| crystal | space group | method | r²SCAN bandgap including SOC [eV] |
|---|---|---|---|
| CaLuCuSe2S | Cmcm | r2SCAN + SOC | 1.34 |
| Rb2SrAs2O6 | C2/m, no. 12 | r2SCAN + SOC | 4.19 |